{"formula": "Sc4GaC2S", "sg": "P-6m2, #187", "xc": "r²SCAN", "remark": "metallic, and in good metals electrons carry most of the heat", "bulk over shear modulus": 1.51, "longitudinal sound speed [km/s]": 7.22, "transverse sound speed [km/s]": 4.28, "mean sound speed [km/s]": 4.74, "Debye temperature [K]": 555, "minimum lattice thermal conductivity [W/(m K)]": 1.4}
{"formula": "YMgNiZn", "sg": "F-43m", "xc": "r²SCAN", "remark": "metallic, and in good metals electrons carry most of the heat", "bulk over shear modulus": 2.21, "longitudinal sound speed [km/s]": 4.72, "transverse sound speed [km/s]": 2.51, "mean sound speed [km/s]": 2.80, "Debye temperature [K]": 318, "minimum lattice thermal conductivity [W/(m K)]": 0.79}
{"formula": "Sc4FeAl3", "sg": "P4/mmm, #123", "xc": "r²SCAN", "remark": "metallic, and in good metals electrons carry most of the heat", "bulk over shear modulus": 2.19, "longitudinal sound speed [km/s]": 6.08, "transverse sound speed [km/s]": 3.24, "mean sound speed [km/s]": 3.62, "Debye temperature [K]": 407, "minimum lattice thermal conductivity [W/(m K)]": 1.0}
{"formula": "BaAsSe2", "sg": "C2", "xc": "r2SCAN+rVV10", "bulk over shear modulus": 2.97, "longitudinal sound speed [km/s]": 3.04, "transverse sound speed [km/s]": 1.46, "mean sound speed [km/s]": 1.65, "Debye temperature [K]": 156, "minimum lattice thermal conductivity [W/(m K)]": 0.34}